Q: What does r2SCAN+rVV10 give for Rb2ZrOS2 (Cmcm)?
A: The cell volume V (24 atoms) is 662.2 Å³ and the volume per atom is 27.59 Å³.

Q: What does HISS give for Nb3MoCN2 (Imm2)?
A: The unit cell volume is 160.7 Å³ and the number of atoms in the cell is 14.

Task: estimate the DFT-r2SCAN result for Zr<sub>2</sub>Rh<sub>3</sub>Ir<sub>3</sub>Au<sub>4</sub> (P-3m1, trigonal).
Answer: unit cell volume 385.9 Å³ and number of atoms in the cell 24

Q: What does r2SCAN+rVV10 give for YHfNi (Cmcm, orthorhombic)?
A: The unit-cell volume (Z = 4) is 260.5 Å³.

Task: estimate the DFT-r2SCAN result for Hf<sub>2</sub>ReIr (P4/mmm, tetragonal).
Answer: unit-cell volume (4 atoms) 69.32 Å³

Q: What does DFT-r2SCAN give for TaNi (Pmma, orthorhombic)?
A: The volume of the conventional unit cell (Z = 2) is 56.21 Å³ and the volume per atom is 14.05 Å³.

Q: What does DFT-r2SCAN give for V<sub>2</sub>IrPt<sub>5</sub> (Amm2, orthorhombic)?
A: The conventional cell volume (Z = 2) is 233.0 Å³.

Task: estimate the DFT-r2SCAN result for InTl2 (I4/mmm).
Answer: unit cell volume (6 atoms) 173.3 Å³

Task: estimate the DFT-HSE06 result for NaCaAs (F-43m).
Answer: unit cell volume (Z = 4) 333.6 Å³ and volume per atom 27.80 Å³

Task: estimate the r2SCAN+SOC result for AuInSn (Pmn21).
Answer: cell volume V (Z = 2) 147.3 Å³ and volume per atom 24.56 Å³

Q: What does vdW-DF-cx give for LiIn<sub>2</sub>PS<sub>2</sub> (I-4m2, tetragonal)?
A: The conventional cell volume (12 atoms) is 289.3 Å³.

Q: What does PBEsol+D3 give for Rb<sub>2</sub>K<sub>2</sub>Ag<sub>2</sub>AsP (Pm, monoclinic)?
A: The unit-cell volume is 229.2 Å³ and the number of formula units Z is 1.

Q: What does Stillinger-Weber (force field) give for Cd<sub>4</sub>Se<sub>3</sub>Te (Pm, monoclinic)?
A: The cell volume is 233.3 Å³, the number of atoms in the cell is 8 and the volume per atom is 29.16 Å³.

Task: estimate the r2SCAN+rVV10 result for TlCuTe (P4/nmm, tetragonal).
Answer: unit cell volume 153.9 Å³, number of atoms in the cell 6 and volume per atom 25.66 Å³

Task: estimate the r2SCAN+rVV10 result for Ca2RuSi (P4/nmm).
Answer: volume of the unit cell (Z = 2) 205.6 Å³

Task: estimate the r2SCAN+SOC result for CsKAuAs (Ama2, orthorhombic).
Answer: cell volume 539.7 Å³ and number of formula units Z 4

Task: estimate the DFT-r2SCAN result for AgMgGaTe<sub>3</sub> (Cm, monoclinic).
Answer: volume of the unit cell (12 atoms) 382.0 Å³

Q: What does PET-OMat-S (machine-learned potential) give for Hf<sub>2</sub>CoCuGe<sub>2</sub> (P3m1, trigonal)?
A: The volume of the unit cell is 95.53 Å³, the number of formula units Z is 1 and the volume per atom is 15.92 Å³.

Q: What does r2SCAN+rVV10 give for Ta3WS8 (Imm2)?
A: The unit cell volume is 457.7 Å³ and the number of formula units Z is 2.

Task: estimate the DFT-r2SCAN result for LuPdAu (I4mm, tetragonal).
Answer: unit cell volume (Z = 2) 114.0 Å³

Q: What does DFT-PBE give for ZrHf<sub>2</sub>TiO<sub>8</sub> (C222, orthorhombic)?
A: The unit cell volume (24 atoms) is 327.5 Å³.

Q: What does DFT-HSE06 give for Fe2Ni9Ge (P4/mmm)?
A: The cell volume V is 135.4 Å³ and the number of atoms in the cell is 12.

Q: What does PET-OMAD-S (machine-learned potential) give for K<sub>2</sub>HBr (P4/mmm, tetragonal)?
A: The cell volume V (4 atoms) is 124.6 Å³ and the volume per atom is 31.14 Å³.

Task: estimate the DFT-r2SCAN result for Ca<sub>4</sub>SeTe<sub>3</sub> (Cmmm, orthorhombic).
Answer: cell volume 495.9 Å³ and number of atoms in the cell 16